| crystal | symmetry | functional | result |
|---|---|---|---|
| 1T-NbS2 | P-3m1 | rev-vdW-DF2 | unit cell volume (Z = 1) 56.90 Å³; volume per atom 18.97 Å³ |
| ScLaP | I4/mmm | DFT (r2SCAN) | conventional cell volume (12 atoms) 284.4 Å³; volume per atom 23.70 Å³ |
| Zn3Au5 | P4/mmm | DFT (PBEsol) | volume of the unit cell 127.0 Å³; number of formula units Z 1; volume per atom 15.87 Å³ |
| MoHf5Si4 | P4/m | DFT (r2SCAN) | cell volume V 172.0 Å³; number of atoms in the cell 10 |
| In4Fe4Co4Zr3Hf | P-43m | DFT (PBEsol) | unit cell volume (16 atoms) 234.2 Å³; volume per atom 14.64 Å³ |
| SnTiZrSe6 | Cm | r²SCAN+rVV10 | volume of the unit cell (18 atoms) 450.2 Å³ |
| CoPt5 | P4/mmm | DFT (r2SCAN) | unit cell volume 88.01 Å³; number of atoms in the cell 6; volume per atom 14.67 Å³ |
| KCuPaTe3 | Cmcm | r²SCAN+rVV10 | unit cell volume (24 atoms) 765.4 Å³ |
| BiIn4Sb3S4 | P1 | PET-OMat-S+D3(BJ) (machine-learned potential) | unit cell volume 339.0 Å³; number of atoms in the cell 12 |
| La4NaS5 | I4/m | r²SCAN+U | conventional cell volume 505.4 Å³; number of atoms in the cell 20 |
| TaCs3Te5 | Cmc21 | DFT (r2SCAN) | unit cell volume 1494 Å³; number of atoms in the cell 36 |
| GaIr5Ta4 | C2/m | DFT (LDA) | volume of the unit cell 602.0 Å³; number of atoms in the cell 40 |
| niobium(IV) carbide | P-6m2 | DFT (PBEsol) | unit cell volume (2 atoms) 22.68 Å³ |
| Cu2RhTiO6 | Cccm | DFT (r2SCAN) | volume of the conventional unit cell (Z = 4) 416.0 Å³ |
| C3Si3N8 | P-6 | DFT (PBEsol) | cell volume V 114.5 Å³; number of formula units Z 1 |
| NbW2TiSi4 | Pmm2 | DFT (PBEsol) | cell volume 117.7 Å³; number of formula units Z 1 |
| ZnBaSb2 | Imm2 | DFT (r2SCAN) | conventional cell volume 489.4 Å³; number of formula units Z 4 |
| CaNaP | P4/nmm | DFT (PBEsol) | volume of the unit cell (6 atoms) 134.6 Å³ |
| SrAgZn2Sn | Imm2 | DFT (r2SCAN) | volume of the unit cell (10 atoms) 228.2 Å³ |
| TaFeTe3 | P21/m | r²SCAN+rVV10 | conventional cell volume 267.5 Å³; number of formula units Z 2 |
| CsCl-type GaCo | - | MACE-MPA-0 (machine-learned potential) | volume of the conventional unit cell (Z = 1) 23.93 Å³ |
| Ru2VZr | P4/mmm | optB88-vdW | volume of the conventional unit cell (Z = 1) 62.03 Å³ |
| B2 MoTa | - | DFT (r2SCAN) | unit-cell volume 33.22 Å³; number of formula units Z 1 |
| GaInAsSb | R3m | PET-OMat-S (machine-learned potential) | conventional cell volume (hexagonal axes) 362.1 Å³; number of formula units Z 3; volume per atom 30.18 Å³ |